First-principles data

With DFT-r2SCAN, we obtain for Mg2CoCr3S8 (space group R-3m) a convex hull distance ΔE_hull of 37 meV/atom, an E_coh per atom of 4.13 eV per atom and a crystallographic density D_x of 3.37 g/cm^3.
With r2SCAN+rVV10, we obtain for Tl2PbTcBr8 (space group P2/m) a hole mass along an axis tilted 17° from [101] of 0.73 m₀, a hole effective mass along the b axis of 0.98 m₀ and a m_h at 21° to the (100) plane normal of 4.8 m₀.
With DFT-r2SCAN, we obtain for ZnInGaSe2S2 (space group P1) an average partial charge on zinc by Bader partitioning of 0.89 e, an average partial charge on indium by Bader partitioning of 1.25 e, an average partial charge on gallium by Bader partitioning of 1.20 e, an average partial charge on selenium by Bader partitioning of -0.76 e and an average partial charge on sulfur by Bader partitioning of -0.91 e.
With DFT-HSE06, we obtain for a (110)-oriented surface of LaMoO4 (space group Cmcm) (terminated by 2 O, with Mo beneath, from the bulk band edges) a surface ionisation energy of 5.32 eV.
With DFT-r2SCAN, we obtain for CaZnO2 (space group Pnma) a frequency of the highest polar LO mode of 632 cm^-1.
With DFT-r2SCAN, we obtain for TiGe2O6 (space group Pnnm) a crystallographic density D_x of 5.49 g/cm^3, an E_hull (compound itself excluded from the hull) of 9 meV/atom and an E_coh per atom of 5.56 eV per atom.
Calculations on ThIr2Ge2 (space group P4/nmm) with DFT-r2SCAN yield a N(E_F) including spin-orbit coupling of 0.53 per eV per atom.
Calculations on a (101)-oriented surface of ZrNb2Al4 (space group I4/mmm) with DFT-r2SCAN yield a surface energy per unit area of 1.96 J m⁻².
Calculations on Z phase (TaCrN) with PET-OMat-S (machine-learned potential) yield a modulus of rigidity (Hill average) of 161.6 GPa, a VRH Young's modulus of 411.6 GPa, a stiffness matrix element C11 of 542.3 GPa, a stiffness matrix element C12 of 283.9 GPa, a stiffness matrix element C13 of 148.1 GPa and a stiffness matrix element C33 of 508.9 GPa.
With r2SCAN+U, we obtain for CaV2O4 (space group P1) a ∂E_g/∂p of -9.4 meV/GPa, a computed ∂E_g/∂(ln V) of 1.39 eV, a computed dE_g^dir/d ln V of 1.55 eV, a d ln μ/d ln V of the magnetic moment μ of 0.17 and a hydrostatic bulk modulus of 148 GPa.
Calculations on PtRhSe4 (space group C2/m) with r2SCAN+rVV10 yield a heat of formation of -0.47 eV per atom.
Calculations on alpha-La2S3 with HSE06 + spin-orbit coupling yield an undoped Seebeck coefficient at 900 K of -562 uV/K.
With DFT-r2SCAN, we obtain for Na2Tl3OsO6 (space group C2/m) a magnetisation μ_0M of 0.064 T and a spin polarization at E_F of 99 %.
Measurements on unstrained BiO2 (monoclinic, C2/c) find an optical gap of 2.0 eV (powder, UV-Vis diffuse reflectance). Calculations on BiO2 (space group C2/c) (+3% biaxial strain in the (001) plane) with evGW0@r2SCAN yield a computed E_g of 2.22 eV.
With DFT-PBEsol, we obtain for Ti3V2Co3 (space group Immm) a computed E_g of 0.00 eV.
With r2SCAN+rVV10 shifted to the HSE06 gap, we obtain for AgPuSe2 (space group P-421m) a long-wavelength index of refraction of 2.82, an ε_inf of 7.97, a n at 589 nm of 3.56, a Δn (long-wavelength limit) of 0.038, a 589 nm birefringence of 0.096 and a direct optical absorption onset E_onset at 1 μm⁻¹ of 1.76 eV.
Calculations on La2CuAsS5 (space group Cmc2_1) with r2SCAN + spin-orbit coupling yield a valence-band spin splitting Δ_v of 20 meV, a spin-splitting energy ΔE (CB) of 0.00 meV and a conduction-band spin-splitting coefficient α of 0.12 eV Å.
With DFT-r2SCAN, we obtain for Hf6PdGa2 (space group P-62m) a N(E_F) including spin-orbit coupling of 0.72 per eV per atom.
Calculations on F_{Te} in KNaTe (space group Pnma) (in the growth that favours it most) with r2SCAN+rVV10 with HSE06 band edges yield a defect formation enthalpy with the Fermi energy at midgap of 0.67 eV.
Calculations on a (110)-oriented surface of CaMg3SiN4 (space group I4_1/a) (N-terminated, with Ca, Ca and N beneath, from the bulk band edges) with DFT-r2SCAN yield a surface ionisation energy of 4.06 eV.
Calculations on C12H16N6O6 (space group P2_1/c) with r2SCAN+rVV10 yield a convex hull distance ΔE_hull of 414 meV/atom, an E_coh per atom of 4.55 eV per atom and a crystallographic density D_x of 1.61 g/cm^3.
With DFT-r2SCAN, we obtain for chalcopyrite CuGaS2 (space group I-42d) a Frohlich constant for electrons of 0.246, an electron polaron binding energy E_p of 10 meV, an electron-polaron mass m_pol of 0.18 m₀, a Fröhlich electron-phonon coupling parameter for holes of 0.487, a hole polaron binding energy of 20 meV and an effective longitudinal optical phonon frequency of 41 meV.
Calculations on YRhZnSi2 (space group I-4m2) with DFT-r2SCAN yield a L* (CIELAB colour) of 74, a CIELAB red-green coordinate a* of 0.00, a CIELAB yellow-blue coordinate b* of 5 and a C* of 5.
Calculations on LaScZn2 (space group Fm-3m) with DFT-r2SCAN yield a heat of formation of -0.29 eV per atom.
Calculations on Mo5As4 (space group I4/m) with DFT-r2SCAN yield an rms vibrational amplitude of molybdenum along a single axis at T = 0 K of 0.032 angstrom and an rms vibrational amplitude of arsenic along a single axis at T = 0 K of 0.036 angstrom.
Calculations on SrCa2F7 (space group Cm) with DFT-r2SCAN yield a ∂E_g/∂p of -12.4 meV/GPa, a computed ∂E_g/∂(ln V) of 0.98 eV, a computed dE_g^dir/d ln V of 0.98 eV, a d ln μ/d ln V of the magnetic moment μ of 0.07 and a hydrostatic bulk modulus of 78.6 GPa.
Calculations on a-Si-Al-O-N (cation ratio Si:Al = 55:45, N/(N+O) = 0.39) with r2SCAN with HSE06's shift (remark: a learned potential made the glass) yield a computed optical band gap E_g from the Tauc plot of 5.183 eV and a refractive index n at λ = 633 nm of 1.778.
With r2SCAN+rVV10 shifted to the HSE06 gap, we obtain for CsAl(NH2)4 (space group P4/n) an ordinary refractive index at 589 nm of 1.69 and a refractive index along the c axis at 589 nm of 1.66.
With r2SCAN+rVV10, we obtain for cubic TaN(100) on a hexagonal MoS2(0001) substrate (remark: this method failed a lab check: work of separation) a separation work of 0.98 J m⁻².
With DFT-HSE06, we obtain for Si in place of Al, Ga or In at the interface of In0.5Al0.5As on In0.5Ga0.5As(001) (1.44×10¹⁴ per cm²) a bulk-to-interface segregation energy ΔE_seg (In0.5Ga0.5As bulk reference) of 0.02 eV, a bulk-to-interface segregation energy ΔE_seg (In0.5Al0.5As bulk reference) of -0.20 eV and a site-energy difference ΔE (In0.5Al0.5As interior − In0.5Ga0.5As interior) of 0.22 eV.
With optPBE-vdW, we obtain for CaZn2PBr3 (space group Pm) (remark: doubtful: it relaxed to a cell whose proportions differ from the given one's by over 8%) a reciprocal of the direction-averaged inverse hole effective mass of 0.490 m₀.
With SCAN+rVV10, we obtain for Ir4GaSn2Pb (space group P-6m2) (1 + 1 superlattice) an average volume per atom of 18.6 Å³/atom.